First-principles data

[r2SCAN meta-GGA] Sr3Zn4Si2 [#12], at 1.5 GPa: DOS near EF (about ±0.2 eV) = 0.422 states/eV per atom
[r2SCAN meta-GGA] KCrH4 [#2]: separation of the two highest valence bands in the VBM spin channel = 0.00 eV
[r2SCAN+rVV10] SiTeO5 [#15]: atomic volume = 12.3 Å3/atom
[r2SCAN meta-GGA] Na2InGaF6 [#146]: indium 5s occupation number per atom = 1.8, band center ε_5s − E_VBM of occupied In states = -1.21 eV, indium 5p occupation number per atom = 0.4, band center ε_5p − E_VBM of occupied In states = -4.06 eV, gallium 4s occupation number per atom = 0.4, band center ε_4s − E_VBM of occupied Ga states = -7.15 eV
[Boltzmann equation in r2SCAN+rVV10] Mg11HgAs8 [Cc], temperature: 300: Tr(κL)/3 at 300 K from DFT (r2SCAN) and the Boltzmann transport equation = 1.00 W/mK, lowest principal lattice thermal conductivity at 300 K from the phonon Boltzmann equation with r2SCAN force constants = 0.85 W/mK, max/min LTC anisotropy at 300 K (DFT-r2SCAN + BTE) = 1.37, mean relative phonon linewidth at 300 K (dispersion-corrected r2SCAN) = 2.5 %, wave-like tunneling fraction of the lattice thermal conductivity at 300 K from r2SCAN with van der Waals corrections = 33 %
[r2SCAN+rVV10] BaLa5Te6 [C2/m]: enthalpy of formation = -1.86 eV atom⁻¹
[r2SCAN meta-GGA] 6H-SiC(0001) contacted by RuAl: interface energy E_int = 2.15 J m-2
[r2SCAN+rVV10] Zr3O(0001) [R-3c]/MgAl2Se4(0001) [R-3m] (remark: this method failed a lab check: work of separation): work of interfacial separation = 0.866 J m-2
[mBEEF] Nb8In [#69]: DOS near EF (about ±0.2 eV) = 0.956 states/eV per atom
[r2SCAN meta-GGA] NbS(0001) slab [#187], S-terminated, with Nb beneath: work function = 5.66 eV
[r2SCAN meta-GGA] a-Si2N2O, Gd(Si), mean over sites, Fermi level at the valence band's top, against hcp Gd and Si (remark: the same calculation in HSE06 failed its lab check in oxides; a learned potential made the glass): defect formation energy (q = 0) = 1.10 eV, defect formation energy (q = -1) = 1.36 eV
[r2SCAN meta-GGA] SrMg4Ir [#51]: elastic stiffness constant C11 = 58.9 GPa, elastic stiffness constant C12 = 33.8 GPa, elastic stiffness constant C13 = 24.5 GPa, elastic stiffness constant C22 = 80.2 GPa, elastic stiffness constant C23 = 27.6 GPa, elastic stiffness constant C33 = 60.8 GPa
[r2SCAN meta-GGA] Sc2SiAs [#63]: ⟨ε2^inter⟩ (800–2500 nm) = 17
[r2SCAN+rVV10] amorphous hafnium zirconium lanthanum yttrium oxide (Zr/(Hf+Zr+La+Y) = 0.2, La/(Hf+Zr+La+Y) = 0.19, Y/(Hf+Zr+La+Y) = 0.05) (remark: a learned potential made the glass): phonon heat capacity Cv(100 K) in the harmonic approximation = 0.136 kJ/(kg K), phonon heat capacity Cv(150 K) in the harmonic approximation = 0.201 kJ/(kg K), phonon heat capacity Cv(200 K) in the harmonic approximation = 0.250 kJ/(kg K), phonon heat capacity Cv(250 K) in the harmonic approximation = 0.286 kJ/(kg K), phonon heat capacity Cv(300 K) in the harmonic approximation = 0.312 kJ/(kg K), phonon heat capacity Cv(400 K) in the harmonic approximation = 0.344 kJ/(kg K)
[r2SCAN meta-GGA] Ag2CuP4O12 [#15]: elastic stiffness constant C11 = 170 GPa, elastic stiffness constant C12 = 6.6 GPa, elastic stiffness constant C13 = 57.9 GPa, elastic stiffness constant C22 = 68.4 GPa, elastic stiffness constant C23 = 12.6 GPa, elastic stiffness constant C33 = 78.7 GPa
[BEEF-vdW] YMn2Pb2 [#139] (remark: not the ground state): DOS near EF (about ±0.2 eV) = 0.923 states/eV per atom, spin polarization near the Fermi level = -55.12 %, largest local magnetic moment (spin contribution) = 3.769 Bohr magnetons
[rVV10] Tl3TeI [C2/m]: lowest q = 0 optical phonon frequency ν_opt (minus sign if imaginary) = 15.88 cm⁻¹
[r2SCAN meta-GGA] Ti2Pd3Au6 [#12]: elastic stiffness constant C44 = 88.5 GPa, elastic stiffness constant C55 = 45.1 GPa, elastic stiffness constant C66 = 81.5 GPa, elastic stiffness constant C15 = -3.5 GPa, elastic stiffness constant C25 = -1.2 GPa, elastic stiffness constant C35 = 2.9 GPa
[r2SCAN meta-GGA] Mg2AsP7 [#1], -3% uniaxial strain along [001]: atomic volume = 19.8 Å3/atom
[AM05] ScLiO2 [#194]: harmonic mean of the directional hole effective masses = 1.129 m_e
[PET-OMAD-S (machine-learned potential)] NbVMo2B4 [#38]: G_VRH = 180.2 GPa, E_Hill = 439.6 GPa, Poisson's ratio νH in the Hill approximation = 0.220, polycrystalline longitudinal sound velocity = 8.027 km/s, vt (polycrystal) = 4.812 km/s, Debye temperature (elastic) = 733.1 K
[DFT (PBEsol)] Ca2SrTi2O7 [#139]: electron effective mass m* = 0.57 m_e
[r2SCAN+U] UGeO4 [I41/a]: avg. on-site spring constant k of U = 287 N/m, avg. on-site spring constant k of Ge = 513 N/m, avg. on-site spring constant k of O = 221 N/m
[r2SCAN+D3(BJ)] Na2TeI6 [#148] (remark: doubtful): electron effective mass m* = 1.77 m_e
[r2SCAN meta-GGA] SrRuVO6 [#143], at 600 K: percentage ratio of third-order to harmonic forces under classical thermal sampling = 22, 100 × τ_4ph⁻¹/τ_total⁻¹ for heat-carrying modes = 13, 100 × κC/(κP + κC) = 24
[r2SCAN meta-GGA] Sr5GeAs2 [#15]: ρ_calc = 4.09 g/cm3, ΔE vs. competing phases = 8 meV/atom, crystal binding energy relative to isolated atoms = 3.40 eV atom⁻¹
[r2SCAN+rVV10] ZrSi2(010) [Cmcm]/Li3TaO4(001) [C2/c]: d_min (film–substrate) = 2.14 Å
[HSEsol] CaSn4Se6, thin (100)-oriented layer, about 9 Å thick (on the ordered crystal's own axes), with Te for the outermost Se: theoretical Eg = 0.00 eV
[r2SCAN meta-GGA] SrPt2ZnGa2 [#164]: Drude plasma frequency = 6.31 eV, RMS Fermi velocity = 9.10 ×10⁵ m/s, bulk resistivity × electron mean free path = 12.1 ×10⁻¹⁶ Ω m², minimum unscreened plasma frequency = 2.67 eV, maximum plasma frequency = 7.49 eV, ρλ along the most favorable axis = 8.86 ×10⁻¹⁶ Ω m²
[r2SCAN+rVV10] Ag4GeSb3Te8 [#166]: Drude plasma frequency = 3.51 eV, RMS Fermi velocity = 6.81 ×10⁵ m/s, bulk resistivity × electron mean free path = 28.2 ×10⁻¹⁶ Ω m², minimum unscreened plasma frequency = 3.29 eV, maximum plasma frequency = 3.61 eV, ρλ along the most favorable axis = 26.9 ×10⁻¹⁶ Ω m²
[HSE06 hybrid DFT] YbP5O14 [C2/c]: theoretical minimum direct energy gap = 5.02 eV
[r2SCAN+rVV10] C4H8N2O3 [#14], V(N)×, site 4e at 0.12 0.59 0.34, N-rich: unrelaxed defect formation energy = 7.47 eV, total magnetic moment change ΔM = 1 Bohr magnetons